First-principles data

| formula | space group | system | theory | result |
|---|---|---|---|---|
| film of fcc Ag(111) on Td-WTe2(001) | - | - | r2SCAN+rVV10 | work of separation 0.795 J/m²; shortest distance across 2.77 Å; contact potential -0.0784 eV |
| monoclinic CuLa2Se4 | P2_1/m | - | r2SCAN+rVV10 | volume 25 Å³/atom |
| monoclinic AlI4O12Rb | C2 | - | HSE06 | density 4.379 g/cm³; mean distance to the nearest neighbour 1.856 Å; lattice constant a 13.37 Å; lattice constant b 5.398 Å; lattice constant c 9.236 Å; β of the conventional cell 112.5 ° |
| monoclinic Au5Ca4Si3 | Cm | neutral Va(Au) defect (site 3 of 5), 36 atoms per supercell, pure elements as reference | SevenNet-l3i5 (machine-learned potential) | formation energy 1.1 eV |
| monoclinic BaIn2O4 | P2_1/c | neutral Va(O) defect, Wyckoff position 4e at (0.28, 0.2, 0.82), O-rich limit | r2SCAN | unrelaxed formation energy 4.32 eV; change of net moment 0.0 μB |
| monoclinic ordered Ga0.25In0.75P0.25As0.75 | Cm | - | PBEsol | volume 26 Å³/atom |
| VTiSiC3 | P3m1 | at 6 GPa | r2SCAN+D3(BJ)-ATM | calculated band gap 0.0 eV |
| hexagonal Al3CuSc2 | P6_3/mmc | - | r2SCAN | net magnetic moment 0.0 μB/atom |